Computed values

## TiSrN$_2$ (No. 129), (001) slab
r²SCAN+rVV10 results
E$_{vac}$ − E$_{VBM}$: 2.72 eV

## TlHgCl3 (Pnma), (010) surface, 6.4 Å film
HISS results
E$_{vac}$ − E$_{VBM}$: 7.78 eV

## Sr6Y2Al4O15 (C2), (001) surface, ending in SrO over Sr, from the bulk band edges
r2SCAN results
E$_{vac}$ − E$_{VBM}$: 4.38 eV

## InTl$_2$Se$_3$ (No. 72), (310) slab
r²SCAN+rVV10 results
E$_{vac}$ − E$_{VBM}$: 4.73 eV

## Ga$_3$In$_3$SSe$_5$, Zn on the Ga site (Zn$_{Ga}$) (next to 1 In, 2 S and 1 Se) in a sheet, 1 in 9
HSE12 results
remark: doubtful
E$_{vac}$ − E$_{VBM}$: 6.39 eV

## TbCsP$_4$O$_{12}$ (No. 4), (100) slab, O-terminated, with O and P beneath, from the bulk band edges
HSE06 results
remark: 4f levels left out
E$_{vac}$ − E$_{VBM}$: 9.39 eV

## hafnium diselenide (No. 166), 2D sheet, 1 layer
rVV10 results
E$_{vac}$ − E$_{VBM}$: 5.68 eV

## MgZn4S5 (P3m1), (10-10) surface, ending in Mg2Zn3S5 over Zn5S5, from the bulk band edges
r2SCAN results
E$_{vac}$ − E$_{VBM}$: 6.07 eV